CaLaSc$_{3}$RuSn$_{2}$ [P4/mmm]
functional: r2SCAN
unit-cell volume: 415.7 Å³
number of atoms in the cell: 16
volume per atom: 25.98 Å³

thortveitite-type indium digermanate
functional: vdW-DF-cx
unit-cell volume (Z = 2): 294.1 Å³

BSe [P63/mmc]
functional: r2SCAN
unit-cell volume (8 atoms): 137.0 Å³

Zr$_{3}$HfO$_{8}$ [P$\bar{4}$m2]
functional: PBEsol
unit-cell volume: 132.2 Å³
number of formula units Z: 1
volume per atom: 11.02 Å³